Computed values

As measured, unstrained ZrC (Fm-3m) has a resistivity of 63.4 μΩ cm (293 K). With r2SCAN, we obtain for rock-salt zirconium carbide (biaxially strained by -1.5% in the (001) plane) a room-temperature resistivity of 16.5 μΩ·cm. With HSE06, we obtain for AlLaCO (P4/nmm) a theoretical minimum direct band gap of 2.19 eV.